Simulation summary

hexagonal As₂PdZr₆ (space group P-62m) was studied in DFT-r2SCAN, where its plasma frequency equals 3.26 eV, its rms Fermi velocity equals 3.36 ×10⁵ m/s, its resistivity times mean free path equals 16.1 ×10⁻¹⁶ Ω m², its lowest plasma frequency equals 2.35 eV, its highest plasma frequency equals 4.57 eV and its resistivity times mean free path along best axis equals 8.38 ×10⁻¹⁶ Ω m². Within DFT-r2SCAN, Sc5CuAg4 (space group P4/mmm) is found to have a plasma frequency of 4.89 eV, a rms Fermi velocity of 5.12 ×10⁵ m/s, a resistivity times mean free path of 10.9 ×10⁻¹⁶ Ω m², a lowest plasma frequency of 4.60 eV, a highest plasma frequency of 5.03 eV and a resistivity times mean free path along best axis of 10.1 ×10⁻¹⁶ Ω m². Within DFT-r2SCAN, orthorhombic Ag₃Ga (space group Pmmn) is found to have a plasma frequency of 7.57 eV, a rms Fermi velocity of 11.3 ×10⁵ m/s, a resistivity times mean free path of 10.1 ×10⁻¹⁶ Ω m², a lowest plasma frequency of 7.16 eV, a highest plasma frequency of 8.25 eV and a resistivity times mean free path along best axis of 8.77 ×10⁻¹⁶ Ω m². Within DFT-r2SCAN, monoclinic AlCeCo (space group C2/m) is found to have a plasma frequency of 1.84 eV, a rms Fermi velocity of 1.91 ×10⁵ m/s, a resistivity times mean free path of 30.3 ×10⁻¹⁶ Ω m², a lowest plasma frequency of 1.65 eV, a highest plasma frequency of 2.14 eV and a resistivity times mean free path along best axis of 23.6 ×10⁻¹⁶ Ω m². Within DFT-r2SCAN, cubic Ga₄Pd₁₃Y₆ (space group Im-3m) is found to have a plasma frequency of 2.84 eV, a rms Fermi velocity of 3.70 ×10⁵ m/s and a resistivity times mean free path of 25.3 ×10⁻¹⁶ Ω m². Within DFT-r2SCAN, NbRhIrIn (space group I-4m2) is found to have a plasma frequency of 2.61 eV, a rms Fermi velocity of 3.44 ×10⁵ m/s, a resistivity times mean free path of 29.3 ×10⁻¹⁶ Ω m², a lowest plasma frequency of 1.78 eV, a highest plasma frequency of 3.77 eV and a resistivity times mean free path along best axis of 16.5 ×10⁻¹⁶ Ω m². orthorhombic NiPt₂W (space group Pmmm) was studied in DFT-r2SCAN, where its plasma frequency equals 6.03 eV, its rms Fermi velocity equals 5.36 ×10⁵ m/s, its resistivity times mean free path equals 7.65 ×10⁻¹⁶ Ω m², its lowest plasma frequency equals 5.04 eV, its highest plasma frequency equals 7.33 eV and its resistivity times mean free path along best axis equals 5.44 ×10⁻¹⁶ Ω m². Within DFT-r2SCAN, tetragonal BiPd₁₅Sn₄ (space group P4/mmm) is found to have a plasma frequency of 2.28 eV, a rms Fermi velocity of 4.27 ×10⁵ m/s, a resistivity times mean free path of 42.4 ×10⁻¹⁶ Ω m², a lowest plasma frequency of 1.88 eV, a highest plasma frequency of 2.46 eV and a resistivity times mean free path along best axis of 36.2 ×10⁻¹⁶ Ω m². tetragonal AuCuPd₂ (space group P4/mmm) was studied in DFT-r2SCAN, where its plasma frequency equals 6.29 eV, its rms Fermi velocity equals 6.49 ×10⁵ m/s, its resistivity times mean free path equals 9.44 ×10⁻¹⁶ Ω m², its lowest plasma frequency equals 6.27 eV, its highest plasma frequency equals 6.34 eV and its resistivity times mean free path along best axis equals 9.06 ×10⁻¹⁶ Ω m². hexagonal C₂GaPV₄ (space group P-6m2) was studied in DFT-r2SCAN, where its plasma frequency equals 3.15 eV, its rms Fermi velocity equals 2.92 ×10⁵ m/s, its resistivity times mean free path equals 16.3 ×10⁻¹⁶ Ω m², its lowest plasma frequency equals 1.92 eV, its highest plasma frequency equals 3.61 eV and its resistivity times mean free path along best axis equals 12.7 ×10⁻¹⁶ Ω m². Within DFT-r2SCAN, tetragonal Cu₃Ga₁₆Sc₄ (space group P4/mmm) is found to have a plasma frequency of 4.03 eV, a rms Fermi velocity of 5.27 ×10⁵ m/s, a resistivity times mean free path of 17.6 ×10⁻¹⁶ Ω m², a lowest plasma frequency of 3.37 eV, a highest plasma frequency of 4.32 eV and a resistivity times mean free path along best axis of 15.8 ×10⁻¹⁶ Ω m². Within DFT-r2SCAN, SrLa3Pd8 (space group P3m1) is found to have a plasma frequency of 2.41 eV, a rms Fermi velocity of 2.62 ×10⁵ m/s, a resistivity times mean free path of 24.8 ×10⁻¹⁶ Ω m², a lowest plasma frequency of 2.37 eV, a highest plasma frequency of 2.47 eV and a resistivity times mean free path along best axis of 21.3 ×10⁻¹⁶ Ω m². Within DFT-r2SCAN, ZnGa2Sn (space group Cmcm) is found to have a plasma frequency of 7.27 eV, a rms Fermi velocity of 11.4 ×10⁵ m/s, a resistivity times mean free path of 11.2 ×10⁻¹⁶ Ω m², a lowest plasma frequency of 6.86 eV, a highest plasma frequency of 7.67 eV and a resistivity times mean free path along best axis of 10.2 ×10⁻¹⁶ Ω m². tetragonal NiS (space group P4₂/mnm) was studied in DFT-r2SCAN, where its plasma frequency equals 4.13 eV, its rms Fermi velocity equals 3.97 ×10⁵ m/s, its resistivity times mean free path equals 12.3 ×10⁻¹⁶ Ω m², its lowest plasma frequency equals 3.36 eV, its highest plasma frequency equals 5.34 eV and its resistivity times mean free path along best axis equals 7.31 ×10⁻¹⁶ Ω m². La2MnRh3Ge4 (space group P-4m2) was studied in DFT-r2SCAN, where its plasma frequency equals 2.36 eV, its rms Fermi velocity equals 2.89 ×10⁵ m/s, its resistivity times mean free path equals 27.5 ×10⁻¹⁶ Ω m², its lowest plasma frequency equals 2.15 eV, its highest plasma frequency equals 2.73 eV and its resistivity times mean free path along best axis equals 23.7 ×10⁻¹⁶ Ω m². Within DFT-r2SCAN, tetragonal BPd₂Rh₄Zr₂ (space group I4/mmm) is found to have a plasma frequency of 3.12 eV, a rms Fermi velocity of 3.21 ×10⁵ m/s, a resistivity times mean free path of 19.4 ×10⁻¹⁶ Ω m², a lowest plasma frequency of 2.89 eV, a highest plasma frequency of 3.23 eV and a resistivity times mean free path along best axis of 17.1 ×10⁻¹⁶ Ω m². Within DFT-r2SCAN, CoNi2Ga4 (space group I4/mmm) is found to have a plasma frequency of 5.98 eV, a rms Fermi velocity of 6.75 ×10⁵ m/s, a resistivity times mean free path of 9.91 ×10⁻¹⁶ Ω m², a lowest plasma frequency of 5.74 eV, a highest plasma frequency of 6.44 eV and a resistivity times mean free path along best axis of 8.53 ×10⁻¹⁶ Ω m². Within DFT-r2SCAN, tetragonal FeMoNb₂ (space group P4/mmm) is found to have a plasma frequency of 5.83 eV, a rms Fermi velocity of 5.25 ×10⁵ m/s, a resistivity times mean free path of 8.43 ×10⁻¹⁶ Ω m², a lowest plasma frequency of 5.79 eV, a highest plasma frequency of 5.92 eV and a resistivity times mean free path along best axis of 8.41 ×10⁻¹⁶ Ω m². rhombohedral PdRh₃Sc₄ (space group R-3m) was studied in DFT-r2SCAN, where its plasma frequency equals 5.04 eV, its rms Fermi velocity equals 5.40 ×10⁵ m/s, its resistivity times mean free path equals 11.2 ×10⁻¹⁶ Ω m², its lowest plasma frequency equals 5.00 eV, its highest plasma frequency equals 5.06 eV and its resistivity times mean free path along best axis equals 11.2 ×10⁻¹⁶ Ω m². tetragonal Ga₂LaZr₂ (space group I4/mmm) was studied in DFT-r2SCAN, where its plasma frequency equals 3.89 eV, its rms Fermi velocity equals 4.35 ×10⁵ m/s, its resistivity times mean free path equals 15.3 ×10⁻¹⁶ Ω m², its lowest plasma frequency equals 3.63 eV, its highest plasma frequency equals 4.36 eV and its resistivity times mean free path along best axis equals 12.8 ×10⁻¹⁶ Ω m². Within DFT-r2SCAN, hexagonal CaMn₆P₄ (space group P-6m2) is found to have a plasma frequency of 2.17 eV, a rms Fermi velocity of 2.21 ×10⁵ m/s, a resistivity times mean free path of 25.0 ×10⁻¹⁶ Ω m², a lowest plasma frequency of 1.78 eV, a highest plasma frequency of 2.79 eV and a resistivity times mean free path along best axis of 15.8 ×10⁻¹⁶ Ω m². Within DFT-r2SCAN, tetragonal Ca₂GeRh₄Sn₃ (space group P-4m2) is found to have a plasma frequency of 3.78 eV, a rms Fermi velocity of 4.94 ×10⁵ m/s, a resistivity times mean free path of 18.1 ×10⁻¹⁶ Ω m², a lowest plasma frequency of 2.38 eV, a highest plasma frequency of 4.31 eV and a resistivity times mean free path along best axis of 14.2 ×10⁻¹⁶ Ω m². tetragonal MnMo₄ (space group I4/m) was studied in DFT-r2SCAN, where its plasma frequency equals 3.98 eV, its rms Fermi velocity equals 3.68 ×10⁵ m/s, its resistivity times mean free path equals 13.0 ×10⁻¹⁶ Ω m², its lowest plasma frequency equals 3.62 eV, its highest plasma frequency equals 4.63 eV and its resistivity times mean free path along best axis equals 9.52 ×10⁻¹⁶ Ω m². Sc2TiPd9 (space group P4/mmm) was studied in DFT-r2SCAN, where its plasma frequency equals 3.70 eV, its rms Fermi velocity equals 3.96 ×10⁵ m/s, its resistivity times mean free path equals 16.7 ×10⁻¹⁶ Ω m², its lowest plasma frequency equals 3.35 eV, its highest plasma frequency equals 3.86 eV and its resistivity times mean free path along best axis equals 16.0 ×10⁻¹⁶ Ω m².